DFT results

Compound; Symmetry; Method; Result
InSbI6; R3; PET-MAD-S 1.6+D3(BJ) (machine-learned potential); unit cell volume (hexagonal axes, 24 atoms) 955.6 Å³
HfLaSbO6; P2_1/m; r²SCAN+rVV10; "unit cell volume 253.3 Å³; number of formula units Z 2"
ZrInCsTe3; P2_1/c; r2SCAN; "unit cell volume (Z = 4) 931.7 Å³; volume per atom 38.82 Å³"
Sn3MgCaS8; R3m; r2SCAN; "unit cell volume (hexagonal axes, Z = 3) 943.8 Å³; volume per atom 24.20 Å³"
BiLa2F2Cl; P4mm; PET-MAD-S 1.6 (machine-learned potential); "unit cell volume 136.4 Å³; number of formula units Z 1"
In3P2As; Pmm2; r2SCAN; "unit cell volume 319.4 Å³; number of formula units Z 2; volume per atom 26.62 Å³"
MoO3·2H2O; P2_1; r²SCAN+rVV10; "unit cell volume 187.6 Å³; number of formula units Z 2"
Co4HfSc3; Pmmm; MACE-MPA-0 (machine-learned potential); unit cell volume (8 atoms) 122.6 Å³